First-principles data

crystal & space group & case & theory & remark & result \\
\hline
CCdN$_2$ & R$\bar{3}$m & nickel-on-cadmium substitution, 1/8 substitution & DFT (r2SCAN) & - & net spin magnetisation per cell 1.996 Bohr magnetons; largest atomic spin magnetic moment 1.596 Bohr magnetons \\
TiAl3-type Pd$_3$V & - & tungsten-on-vanadium substitution, 1/8 substitution & hybrid DFT (HSE06) & doubtful & net spin magnetisation per cell 14.21 Bohr magnetons \\
Al$_2$As$_6$Ga$_5$Sb & R3m & neutral gallium vacancy defect (site 5 of 5), calculated in a cell of 42 atoms & DFT (r2SCAN) & doubtful & net spin magnetisation per cell 0.250 Bohr magnetons; largest atomic spin magnetic moment 0.048 Bohr magnetons \\
AlIn$_2$N$_7$Sc$_4$ & Cm & neutral indium vacancy defect (site 2 of 2), calculated in a cell of 42 atoms & DFT (r2SCAN) & doubtful: the moment doesn't fit the electron count, so bands are partly filled on this k-mesh & net spin magnetisation per cell 2.296 Bohr magnetons; largest atomic spin magnetic moment 0.467 Bohr magnetons \\
CuBS2 & I-42d & Pt substituting for B, 1 in 8 & optB86b-vdW & - & net spin magnetisation per cell 0.918 Bohr magnetons; largest atomic spin magnetic moment 0.263 Bohr magnetons \\
ordered Ga$_{0.5}$Al$_{0.5}$Se$_{0.875}$S$_{0.125}$ & P3m1 & neutral gallium vacancy defect (site 1 of 4), calculated in a cell of 48 atoms & r²SCAN+D3(BJ) & doubtful: the moment doesn't fit the electron count, so bands are partly filled on this k-mesh & net spin magnetisation per cell 0.625 Bohr magnetons; largest atomic spin magnetic moment 0.043 Bohr magnetons \\
KLiMnCl6 & P312 & neutral Cl interstitial, 27-atom cell & PBEsol+U & - & net spin magnetisation per cell 10 Bohr magnetons; largest atomic spin magnetic moment 3.757 Bohr magnetons \\
F$_5$KN$_2$O$_2$S & P2$_1$/m & phosphorus-on-sulfur substitution, 1/4 substitution & r²SCAN+D3(BJ) & - & net spin magnetisation per cell 1 Bohr magnetons; largest atomic spin magnetic moment 0.363 Bohr magnetons \\
AgF$_4$NaO$_4$V$_2$ & P2/c & molybdenum-on-vanadium substitution, 1/8 substitution & DFT-PBEsol & - & net spin magnetisation per cell 1 Bohr magnetons; largest atomic spin magnetic moment 0.553 Bohr magnetons \\
Na3VF6 & P21/c & Hg substituting for Na (7-fold site), 16.7% Hg & r²SCAN+D3(BJ) & - & net spin magnetisation per cell 3 Bohr magnetons; largest atomic spin magnetic moment 1.301 Bohr magnetons \\
In7PAs4Sb2 & R3m & neutral In vacancy (site 3 of 7), 42-atom cell & r²SCAN+rVV10 & doubtful & net spin magnetisation per cell 0.000 Bohr magnetons; largest atomic spin magnetic moment 0.000 Bohr magnetons \\
ordered In$_{0.125}$Ga$_{0.75}$Al$_{0.125}$N & P3m1 & neutral gallium vacancy defect (site 2 of 6), calculated in a cell of 48 atoms & r²SCAN+D4 & - & net spin magnetisation per cell 3 Bohr magnetons; largest atomic spin magnetic moment 0.582 Bohr magnetons \\
wurtzite GaN & - & titanium-on-gallium substitution, 1/24 substitution & r²SCAN+D3(BJ)-ATM & doubtful: the k-mesh, or the interpolation on it, may be too coarse & net spin magnetisation per cell 0.926 Bohr magnetons; largest atomic spin magnetic moment 0.648 Bohr magnetons \\
O$_3$PbRb$_2$ & Pnma & gallium-on-lead substitution, 1/4 substitution & DFT (r2SCAN) & - & net spin magnetisation per cell 1 Bohr magnetons; largest atomic spin magnetic moment 0.739 Bohr magnetons \\
gamma-GaSe & R3m & In substituting for Se (site 2 of 2), 1 in 14 & r²SCAN+D3(BJ) & - & net spin magnetisation per cell 1 Bohr magnetons; largest atomic spin magnetic moment 0.118 Bohr magnetons \\
Mn4SnO8 & C2/m & neutral O vacancy (site 3 of 3), 26-atom cell & DFT (r2SCAN) & not the ground state & net spin magnetisation per cell 32 Bohr magnetons; largest atomic spin magnetic moment 3.939 Bohr magnetons \\
Ag$_3$Pt & Pm$\bar{3}$m & iron-on-platinum substitution, 1/8 substitution & hybrid DFT (HSE06) & - & net spin magnetisation per cell 3.33 Bohr magnetons; largest atomic spin magnetic moment 3.584 Bohr magnetons \\
NaSeAsS & Cc & neutral As vacancy, 32-atom cell & DFT (r2SCAN) & - & net spin magnetisation per cell 1 Bohr magnetons; largest atomic spin magnetic moment 0.257 Bohr magnetons \\
O$_9$Te$_4$ & R$\bar{3}$ & zirconium-on-tellurium substitution (6-fold site), 1/8 substitution & r²SCAN+rVV10 & - & net spin magnetisation per cell 2 Bohr magnetons; largest atomic spin magnetic moment 0.157 Bohr magnetons \\
Cr$_3$Se$_8$Sn$_2$ & C2/m & neutral tin vacancy defect, calculated in a cell of 26 atoms & hybrid DFT (HSE06) & - & net spin magnetisation per cell 15.56 Bohr magnetons; largest atomic spin magnetic moment 3.283 Bohr magnetons \\
ISbSe & Pnma & tellurium-on-iodine substitution, 8.33% Te doping & r²SCAN+rVV10 & - & net spin magnetisation per cell 1 Bohr magnetons; largest atomic spin magnetic moment 0.385 Bohr magnetons \\
PS$_4$Sc & - & tin-on-scandium substitution in a sheet, 1/6 substitution & DFT-PBEsol & - & net spin magnetisation per cell 0.999 Bohr magnetons; largest atomic spin magnetic moment 0.194 Bohr magnetons \\
behoite (BeH$_2$O$_2$) & - & phosphorus-on-oxygen substitution (site 2 of 2), 1/16 substitution & PBEsol+D3(BJ) & - & net spin magnetisation per cell 1 Bohr magnetons \\
CrKS$_2$ & R3m & neutral oxygen interstitial, calculated in a cell of 28 atoms & DFT (LDA) & - & net spin magnetisation per cell 21 Bohr magnetons; largest atomic spin magnetic moment 3.305 Bohr magnetons \\